Calculated properties

Formula, Space group, Functional, Remark, Result
Ti₂NbMo, "Immm, orthorhombic", r²SCAN, -, cell volume V (Z = 2) 134.2 Å³
Sr4Pd3Sn, Pmm2, PET-OMat-S (machine-learned potential), -, volume of the conventional unit cell (8 atoms) 241.2 Å³; volume per atom 30.15 Å³
Hf₅SSe₉, "Cm, monoclinic", rev-vdW-DF2, -, volume of the unit cell 737.5 Å³; number of formula units Z 2
Ho₂TeS₂, "P3̄m1, trigonal", r²SCAN, -, unit cell volume (5 atoms) 130.4 Å³
Ga₂AlBP₄, "R3m, rhombohedral", PET-OMAD-S (machine-learned potential), -, conventional cell volume (hexagonal axes) 430.4 Å³; number of atoms in the cell 24
ordered Sn₀.₅Ge₀.₅O₂, "Cm, monoclinic", optPBE-vdW, -, unit cell volume 310.5 Å³; number of atoms in the cell 24
VNiGa, "P6₃/mmc, hexagonal", MACE-MPA-0 (machine-learned potential), -, unit cell volume 76.13 Å³; number of formula units Z 2
K₂TaNbO₆, "P4/mmm, tetragonal", GGA-PBEsol, -, volume of the conventional unit cell (10 atoms) 126.7 Å³
CdZn₃S₄, "Amm2, orthorhombic", GGA-PBEsol, -, volume of the unit cell 328.3 Å³; number of formula units Z 2
Ca₂MgNi₄Sn₃, "P4̄m2, tetragonal", SevenNet-0 (machine-learned potential), -, unit-cell volume 197.0 Å³; number of atoms in the cell 10; volume per atom 19.70 Å³
GaSc3N4, P-6m2, GGA-PBE, -, unit-cell volume (8 atoms) 104.6 Å³; volume per atom 13.07 Å³
B1 lanthanum monoselenide, -, GGA-PBE, -, volume of the conventional unit cell 228.2 Å³; number of formula units Z 4
ZrNi₂Cu, "I4/mmm, tetragonal", GGA-PBEsol, -, cell volume V 104.5 Å³; number of formula units Z 2; volume per atom 13.06 Å³
FeAsF₆, "R3̄, rhombohedral", HSE, not the ground state, unit cell volume (hexagonal axes) 356.6 Å³; number of atoms in the cell 24; volume per atom 14.86 Å³
ScSI, "Pmmn, orthorhombic", GGA-PBE, -, volume of the conventional unit cell (Z = 2) 201.6 Å³
CuPt, "P4/mmm, tetragonal", GGA-PBE, -, conventional cell volume (2 atoms) 27.87 Å³